Calculated properties

When MnP-type NiSi is calculated with PBEsol, the unit cell volume is 94.52 Å³ and the number of formula units Z is 4.
We ran r²SCAN on Sr3Zn4In2 (space group C2/m, No. 12) and found that its unit cell volume is 473.6 Å³, its number of formula units Z is 2 and its volume per atom is 26.31 Å³.
When Pb2ZrTiO6 (space group R3m) is calculated with PBEsol+U, the unit cell volume (hexagonal axes) is 399.5 Å³ and the number of atoms in the cell is 30.
When Zn3CdSSe2Te (space group Ima2, No. 46) is calculated with r²SCAN, the unit cell volume is 792.9 Å³ and the number of formula units Z is 4.
When Ba2MgTe2F2 (space group P-4m2) is calculated with PBEsol+D3, the unit cell volume is 190.8 Å³ and the number of formula units Z is 1.
We ran r²SCAN on PtAgCu2 (space group R-3m) and found that its unit cell volume (hexagonal axes) is 336.8 Å³ and its number of formula units Z is 6.
We ran r²SCAN on PbNbO3 (space group Pm-3m, No. 221) and found that its unit cell volume (5 atoms) is 66.85 Å³.
We ran r²SCAN on BaGe (space group Cmcm) and found that its unit cell volume (8 atoms) is 264.9 Å³.
We ran HSE06 on Ho3TaO7 (space group C2221, No. 20) and found that its unit cell volume is 576.8 Å³, its number of atoms in the cell is 44 and its volume per atom is 13.11 Å³.
We ran PET-MAD-S 1.6 (machine-learned potential) on WS3 (space group P4/ncc) (remark: doubtful: it relaxed to a cell whose proportions differ from the given one's by over 8%) and found that its unit cell volume is 362.1 Å³, its number of atoms in the cell is 16 and its volume per atom is 22.63 Å³.
We ran PBEsol on Rb2WClBr5 (space group I4mm, No. 107) and found that its unit cell volume (18 atoms) is 543.2 Å³.
When KNbF6 (space group Fm-3m, No. 225) is calculated with PET-MAD-S 1.6 (machine-learned potential), the unit cell volume is 751.1 Å³ and the number of atoms in the cell is 32.
When BaCu2GeS4 (space group P3121, No. 152) is calculated with HSE06+D3, the unit cell volume is 500.4 Å³, the number of formula units Z is 3 and the volume per atom is 20.85 Å³.
When IrCo7 (space group Fm-3m, No. 225) is calculated with HSE06, the unit cell volume (Z = 4) is 389.1 Å³.
When TiCuBe2 (space group R-3m) is calculated with r²SCAN, the unit cell volume (hexagonal axes, Z = 9) is 401.8 Å³ and the volume per atom is 11.16 Å³.
We ran MACE-MPA-0 (machine-learned potential) on Nb2O5 (space group Pmmn) and found that its unit cell volume (14 atoms) is 206.1 Å³ and its volume per atom is 14.72 Å³.
We ran HSE12s on CoAsS (space group Pmn21, No. 31) and found that its unit cell volume (6 atoms) is 88.40 Å³.
We ran r²SCAN on HfTa2 (space group P63/mmc) and found that its unit cell volume (Z = 4) is 236.4 Å³.
We ran r²SCAN on PdPt14Sb (space group Cmmm, No. 65) and found that its unit cell volume is 504.0 Å³ and its number of atoms in the cell is 32.
We ran LDA on MoP (space group Fm-3m, No. 225) and found that its unit cell volume (8 atoms) is 115.8 Å³.
We ran r²SCAN on ZrZnPbAl (space group Pmmm, No. 47) and found that its unit cell volume is 78.57 Å³, its number of atoms in the cell is 4 and its volume per atom is 19.64 Å³.
We ran r²SCAN on Hf3TiC4 (space group Cmce, No. 64) and found that its unit cell volume is 403.0 Å³, its number of formula units Z is 4 and its volume per atom is 12.59 Å³.
We ran r²SCAN on CdSb2 (space group P-3m1) and found that its unit cell volume (3 atoms) is 84.62 Å³ and its volume per atom is 28.21 Å³.
When Pd2Sn4Sb (space group R-3m, No. 166) is calculated with r²SCAN, the unit cell volume (hexagonal axes) is 506.9 Å³, the number of atoms in the cell is 21 and the volume per atom is 24.14 Å³.
We ran LDA on CdHgSSe (space group Pmm2, No. 25) and found that its unit cell volume is 104.3 Å³ and its number of formula units Z is 1.
We ran r²SCAN on HfCoAl (space group P-62m, No. 189) and found that its unit cell volume is 138.0 Å³ and its number of formula units Z is 3.
We ran r2SCAN+rVV10 on Y4PbSb3 (space group I4/mmm, No. 139) and found that its unit cell volume (Z = 2) is 476.5 Å³ and its volume per atom is 29.78 Å³.
When InGa2BN4 (space group Pm) is calculated with PBEsol, the unit cell volume (Z = 1) is 86.46 Å³.
We ran PBEsol on BaSrZnMoO6 (space group F-43m) and found that its unit cell volume (40 atoms) is 508.4 Å³.
When Zn2WO4 (space group C2/c, No. 15) is calculated with HSE06, the unit cell volume (Z = 4) is 381.4 Å³.
When W2Ga (space group Fmmm, No. 69) is calculated with PBEsol, the unit cell volume (Z = 4) is 182.9 Å³.
When Cr3Si (space group Pm-3n) is calculated with r²SCAN, the unit cell volume (Z = 2) is 89.44 Å³ and the volume per atom is 11.18 Å³.